DFT results

## WSO2 [P4/mmm]
SOGGA results
cell volume (4 atoms): 67.52 Å³

## ScGaWO<sub>6</sub> [P-31c]
r2SCAN results
cell volume (18 atoms): 194.4 Å³

## Si<sub>4</sub>Ge<sub>3</sub>C [P-43m]
GFN1-xTB (tight binding) results
cell volume: 155.9 Å³
number of formula units Z: 1

## Bi<sub>2</sub>Hg<sub>3</sub>S<sub>2</sub>Cl<sub>8</sub> [C2/m]
revPBE results
cell volume (30 atoms): 933.0 Å³
volume per atom: 31.10 Å³

## BiMoN<sub>3</sub> [P4mm]
LDA results
cell volume (5 atoms): 68.71 Å³

## VCrPt<sub>4</sub> [Pmmm]
r2SCAN results
remark: doubtful
cell volume: 87.67 Å³
number of formula units Z: 1
volume per atom: 14.61 Å³

## La<sub>2</sub>ScInO [P4/mmm]
HSE06 results
cell volume (5 atoms): 119.4 Å³
volume per atom: 23.87 Å³

## TlFeF<sub>4</sub> [P2<sub>1</sub>/c]
PBE results
cell volume: 196.6 Å³
number of formula units Z: 2

## FeAsSb [P2/m]
r2SCAN results
cell volume: 105.2 Å³
number of formula units Z: 2
volume per atom: 17.53 Å³

## β-RbCuC<sub>2</sub>
PBEsol+D3 results
cell volume: 95.95 Å³
number of atoms in the cell: 4

## COTe [R3m]
r2SCAN+D3(BJ) results
remark: doubtful: two programs disagree under rev-vdW-DF2
cell volume (hexagonal axes, Z = 3): 242.6 Å³
volume per atom: 26.95 Å³

## Au<sub>3</sub>Li [P4/mmm]
PET-OMAD-S (machine-learned potential) results
cell volume: 63.35 Å³
number of formula units Z: 1

## Cr<sub>2</sub>TaMoC<sub>4</sub> [Pmm2]
PBEsol results
cell volume: 75.58 Å³
number of formula units Z: 1

## In<sub>2</sub>C [P2]
r2SCAN results
cell volume (Z = 24): 1556 Å³
volume per atom: 21.61 Å³

## Y<sub>2</sub>SiTe [I4<sub>1</sub>/amd]
PBEsol results
cell volume: 419.5 Å³
number of formula units Z: 4

## Na<sub>2</sub>ZrWCl<sub>6</sub> [P-3m1]
MACE-MPA-0 (machine-learned potential) results
remark: doubtful: it relaxed to a cell whose proportions differ from the given one's by over 8%
cell volume (Z = 1): 252.4 Å³

## Pm<sub>6</sub>TeO<sub>12</sub> [R-3]
r2SCAN results
cell volume (hexagonal axes, 57 atoms): 851.6 Å³

## ordered Sn<sub>0.25</sub>Si<sub>0.75</sub> [R3m]
LDA results
cell volume (hexagonal axes, 24 atoms): 553.6 Å³

## K2(NO2)(NO3) [Cm]
r2SCAN+rVV10 results
cell volume (18 atoms): 276.3 Å³
volume per atom: 15.35 Å³

## TiGeO<sub>4</sub> [Cmmm]
PBE results
cell volume: 123.0 Å³
number of formula units Z: 2
volume per atom: 10.25 Å³

## BeGaBS<sub>4</sub> [I-4]
HSEsol results
cell volume (14 atoms): 225.0 Å³

## SnV<sub>6</sub>O<sub>12</sub> [R-3]
r2SCAN+U results
cell volume (hexagonal axes): 572.9 Å³
number of formula units Z: 3

## BaTiMnP<sub>2</sub>O [Pmmm]
r2SCAN results
cell volume (Z = 1): 111.5 Å³

## Ba<sub>8</sub>La [I4/mmm]
r2SCAN results
cell volume: 1102 Å³
number of atoms in the cell: 18